{"compound": "hexagonal diamond Si", "space_group": "P63/mmc, No. 194", "method": "r2SCAN", "conduction band edge slope dE_c/dT at 300 K with fixed lattice parameters [meV/K]": -0.11, "zero-point shift ΔE_CBM excluding lattice expansion [meV]": -28, "CB edge energy shift ΔEc at 300 K excluding lattice expansion [meV]": -47}
{"compound": "layered hexagonal MgMoN2", "method": "r2SCAN", "conduction band edge slope dE_c/dT at 300 K with fixed lattice parameters [meV/K]": -0.13, "zero-point shift ΔE_CBM excluding lattice expansion [meV]": -61, "CB edge energy shift ΔEc at 300 K excluding lattice expansion [meV]": -81}
{"compound": "MgSnN2", "space_group": "Pna21", "method": "r2SCAN", "conduction band edge slope dE_c/dT at 300 K with fixed lattice parameters [meV/K]": -0.14, "zero-point shift ΔE_CBM excluding lattice expansion [meV]": -66, "CB edge energy shift ΔEc at 300 K excluding lattice expansion [meV]": -89}
{"compound": "ZrSiO4", "space_group": "I41/amd", "method": "r2SCAN", "conduction band edge slope dE_c/dT at 300 K with fixed lattice parameters [meV/K]": -0.25, "zero-point shift ΔE_CBM excluding lattice expansion [meV]": -335, "CB edge energy shift ΔEc at 300 K excluding lattice expansion [meV]": -367}
{"compound": "monoclinic CaSc2Se4", "space_group": "P2/m, No. 10", "method": "r2SCAN", "conduction band edge slope dE_c/dT at 300 K with fixed lattice parameters [meV/K]": -0.08, "zero-point shift ΔE_CBM excluding lattice expansion [meV]": -43, "CB edge energy shift ΔEc at 300 K excluding lattice expansion [meV]": -54}